Simulation summary

Li2BiSbTe4 [#10] by r²SCAN+rVV10 => energy separation ΔE to the next valence band 0.27 eV
CaPtIrO6 [P-31c] by r²SCAN + SOC (remark: may be wrong, to judge by measurements) => magnetic anisotropy energy (MAE) 23 meV per magnetic atom
MgTe [Fm-3m], (110) surface by r²SCAN+rVV10 => surface energy per unit area 0.55 J/m2
Ni2VAl [#225] by DFT-r2SCAN => absorption cross section per particle volume (C_abs/V) for a small sphere immersed in water, 400 to 700 nm 7.7 μm²/μm³, absorption cross section per particle volume (C_abs/V) for a small sphere immersed in water, 700 to 1350 nm 6.2 μm²/μm³
Mg2Nb2O7 [C2/m] by DFT-HSE06 => computed E_gap 5.13 eV
TiPS [#129], using the ZrPS cell parameters by HISS => mean density of states in a window of roughly ±0.2 eV centred on EF 0.252 states/eV per atom
Pd15InSn4 [#123] by DFT-r2SCAN => average Bader volume of Pd 16.2 Å³, average Bader volume of In 14.7 Å³, average Bader volume of Sn 15.5 Å³
PdTiO4 [#65], for T = 300 K by DFT-r2SCAN => median vg (heat carriers, highest-κ direction) 3.7 km s⁻¹, median τph (heat carriers, highest-κ direction) 5.6 ps
Pd8AuSb2 [#12] by DFT-r2SCAN => bulk resistivity times mean free path along the axis where the product is largest 16.2 ×10⁻¹⁶ Ω m²
FeSn2 [Fm-3m] by DFT-r2SCAN => absorption cross section per particle volume (C_abs/V) for a small sphere immersed in water, 400 to 700 nm 9.5 μm²/μm³, absorption cross section per particle volume (C_abs/V) for a small sphere immersed in water, 700 to 1350 nm 4.0 μm²/μm³
CoAuS2 (01-12) surface [#166], nonmagnetic calculation by DFT-r2SCAN => VBM depth below vacuum 5.60 eV
ordered Mg0.25Cd0.5Hg0.25Te [#156] by DFT-PBEsol => elastic stiffness constant C13 26.95 GPa, elastic stiffness constant C33 66.56 GPa, elastic stiffness constant C44 10.82 GPa, ν (Hill average) 0.354, polycrystalline longitudinal sound velocity 3.130 km s⁻¹, transverse acoustic velocity vT in polycrystalline form 1.486 km s⁻¹